First-principles data

r²SCAN linear response, mean field run on RaReO3 in Pm-3m finished: mean-field Néel temperature T_N from linear-response theory = 1419 K
the spins' linear response (PBE+U, then mean field) run on KSr2GdTe4 in No. 139, transition: Néel finished: mean-field Néel temperature T_N from linear-response theory = 15 K, θCW (linear response) = -16 K
r²SCAN linear response, mean field run on BaSmFe2O5 in No. 123 finished: mean-field Néel temperature T_N from linear-response theory = 863 K
r²SCAN linear response, mean field run on Cs2MnBr5 in No. 123, transition: Néel finished: mean-field Néel temperature T_N from linear-response theory = 196 K